First-principles data

crystal & symmetry & method & result \\
\hline
Li$_2$Cd$_2$In$_2$Te$_5$Se & #1 & GGA-PBEsol & cell volume 380.1 Å³; number of atoms in the cell 12 \\
TiNi$_2$SiGe & #42 & GGA-PBEsol & unit cell volume 263.1 Å³; number of atoms in the cell 20 \\
potassium niobium selenide K$_2$NbSe$_3$ & #12 & r2SCAN+rVV10 & cell volume V (Z = 4) 653.8 Å³ \\
Ni-Al compound Ni$_2$Al$_3$ & #139 & PET-OMat-S (machine-learned potential) & volume of the conventional unit cell (Z = 2) 127.7 Å³; volume per atom 12.77 Å³ \\
Li4SrP2 & R-3m & GGA-PBEsol & cell volume (hexagonal axes) 363.7 Å³; number of atoms in the cell 21 \\
half-Heusler LiAlGe & - & r²SCAN & volume of the conventional unit cell 212.6 Å³; number of formula units Z 4 \\
Sr$_3$C$_3$I$_2$ & #63 & r2SCAN+rVV10 & conventional cell volume 817.0 Å³; number of formula units Z 4 \\
calcium palladium oxide CaPdO$_3$ & #63 & SG4 & volume of the conventional unit cell 222.0 Å³; number of formula units Z 4 \\
Tl2O2ClI & Pmm2 & r2SCAN+D3(BJ) & volume of the unit cell 141.5 Å³; number of formula units Z 1 \\
YScN2 & P3m1 & r²SCAN & cell volume V (Z = 3) 156.0 Å³ \\
W-Pd compound WPd$_3$ & #69 & PET-OMat-S (machine-learned potential) & unit cell volume (16 atoms) 241.7 Å³; volume per atom 15.10 Å³ \\
rhenium silicide Re$_3$Si & #223 & HSE & unit cell volume 112.1 Å³; number of atoms in the cell 8 \\
LaYLu2O6 & Pmn21 & MACE-MPA-0 (machine-learned potential) & unit cell volume (20 atoms) 282.4 Å³ \\
calcium silver arsenide CaAgAs & #186 & vdW-DF2 & unit cell volume (Z = 2) 146.6 Å³ \\
calcium copper zinc germanide CaCuZnGe$_2$ & #119 & HSE & cell volume V (10 atoms) 183.7 Å³; volume per atom 18.37 Å³ \\
cubic perovskite strontium titanium trioxide & - & GGA-PBEsol & unit cell volume (5 atoms) 59.00 Å³ \\
Mn-Ni-Pd compound MnNiPd & #107 & r²SCAN & cell volume V (6 atoms) 78.66 Å³; volume per atom 13.11 Å³ \\
lanthanum bismuth gallium oxide LaBiGa$_2$O$_6$ & #123 & SevenNet-l3i5 (machine-learned potential) & unit cell volume 119.3 Å³; number of formula units Z 1 \\
MgHg$_3$S$_2$Se$_2$ & #42 & r²SCAN & volume of the conventional unit cell 861.0 Å³; number of atoms in the cell 32 \\
cesium silver gold iodide Cs$_4$AgAuI$_2$ & #10 & r2SCAN+rVV10 & unit-cell volume 420.8 Å³; number of formula units Z 1 \\
lutetium scandium hafnium nitride Lu$_2$ScHfN$_4$ & #65 & GGA-PBEsol & unit-cell volume (Z = 2) 193.4 Å³; volume per atom 12.09 Å³ \\
Bi$_2$InS$_4$Cl & #12 & optB86b-vdW & unit cell volume (16 atoms) 372.6 Å³; volume per atom 23.29 Å³ \\
vanadium tungsten boride VWB$_4$ & #51 & SG4 & conventional cell volume 98.60 Å³; number of formula units Z 2 \\
Ru-Co-Al compound Ru$_2$CoAl$_4$ & #123 & HSE & cell volume (Z = 1) 97.40 Å³ \\
copper & - & DFT-LDA & volume of the unit cell 43.55 Å³; number of atoms in the cell 4; volume per atom 10.89 Å³ \\
RhPtAl2 & P4/mmm & SevenNet-l3i5 (machine-learned potential) & cell volume (4 atoms) 56.70 Å³ \\
tungsten nickel boride WNiB & #62 & r²SCAN & unit cell volume (Z = 4) 122.6 Å³ \\
BiTiO3 & R3m & GGA-PBEsol & unit-cell volume (hexagonal axes, Z = 3) 186.2 Å³ \\
hafnium zirconium copper boride HfZrCu$_6$B & #99 & GGA-PBE & conventional cell volume 123.2 Å³; number of atoms in the cell 9 \\
Hf-Ti-Nb-Pd compound HfTiNbPd & #99 & r2SCAN+D3(BJ)-ATM & unit-cell volume 69.88 Å³; number of atoms in the cell 4; volume per atom 17.47 Å³ \\
c-sodium tetrathioantimonate & - & SevenNet-l3i5+D3(BJ) (machine-learned potential) & unit-cell volume 344.2 Å³; number of formula units Z 2 \\
SrBe$_2$(PO$_4$)$_2$ & #147 & r²SCAN & unit-cell volume 151.5 Å³; number of formula units Z 1 \\